Calculated properties

* ordered Ti$_{2}$ZnAl$_{0.5}$Ga$_{2.5}$ (#8): hybrid DFT (HSE06) unit cell volume 368.0 Å³, number of atoms in the cell 24
* Mo$_{2}$Re$_{2}$S$_{5}$Te$_{3}$ (#6): rVV10 unit-cell volume 254.9 Å³, number of formula units Z 1
* Ba3GeSe5 (I4/mcm): DFT (r2SCAN) unit cell volume (36 atoms) 1118 Å³
* C14 ScMn$_{2}$ (#194): RPBE unit cell volume 183.5 Å³, number of formula units Z 4
* Ag4Cu (Cmcm): DFT-PBEsol cell volume V 313.3 Å³, number of formula units Z 4
* C$_{14}$H$_{12}$F$_{12}$I$_{2}$N$_{2}$ (#2): r2SCAN+rVV10 unit-cell volume (Z = 1) 479.2 Å³
* PbSrCuO$_{3}$ (#44): DFT (LDA) cell volume 168.3 Å³, number of atoms in the cell 12
* ScAl$_{3}$C$_{3}$ (#194): DFT-PBEsol unit cell volume (14 atoms) 161.0 Å³
* LaLu$_{3}$O$_{4}$Cl$_{4}$ (#107): SevenNet-l3i5 (machine-learned potential) (remark: doubtful: it relaxed to a cell whose proportions differ from the given one's by over 8%) conventional cell volume 421.2 Å³, number of formula units Z 2, volume per atom 17.55 Å³
* Pd$_{2}$CoCuIn$_{8}$ (#139): DFT (r2SCAN) conventional cell volume (Z = 2) 501.9 Å³, volume per atom 20.91 Å³
* ordered Hf$_{0.5}$Ti$_{0.5}$O$_{2}$ (#31): MACE-MPA-0 (machine-learned potential) cell volume V 230.8 Å³, number of atoms in the cell 12
* BaAg$_{3}$Sb$_{2}$ (#12): DFT-PBEsol unit cell volume 598.5 Å³, number of formula units Z 4
* AlGa$_{3}$Sb$_{4}$ (#215): PBE+D3 cell volume 238.2 Å³, number of formula units Z 1
* VO(AsO$_{4}$) (vanadyl arsenate) (#9): r2SCAN+U cell volume V (Z = 4) 349.7 Å³
* Ni2TiIn (Fm-3m): DFT (r2SCAN) volume of the unit cell 224.3 Å³, number of atoms in the cell 16
* Al2PAs (R-3m): GFN1-xTB (tight binding) conventional cell volume (hexagonal axes, 24 atoms) 551.6 Å³
* Hf2Al3C4 (P63/mmc): DFT-PBEsol unit cell volume (Z = 2) 209.1 Å³, volume per atom 11.62 Å³
* TeP$_{2}$O$_{6}$F$_{2}$ (#147): rev-vdW-DF2 unit cell volume 158.4 Å³, number of atoms in the cell 11
* TiMn$_{2}$ (#194): DFT (r2SCAN) conventional cell volume 170.9 Å³, number of atoms in the cell 12
* CdZnSeTe (#160): DFT (LDA) volume of the unit cell (hexagonal axes) 328.9 Å³, number of formula units Z 3
* ordered SnS$_{1.5}$Se$_{0.5}$ (#2): r2SCAN+D3(BJ) cell volume (12 atoms) 286.5 Å³
* InAlBAs3 (P3m1, #156): hybrid DFT (HSE06) cell volume V 129.0 Å³, number of atoms in the cell 6
* alpha-quartz beryllium fluoride: PET-MAD-S 1.6 (machine-learned potential) unit cell volume (9 atoms) 99.04 Å³
* Cs$_{2}$Pt(IO$_{3}$)$_{6}$ (#148): DFT (r2SCAN) unit cell volume (hexagonal axes) 1386 Å³, number of formula units Z 3, volume per atom 17.11 Å³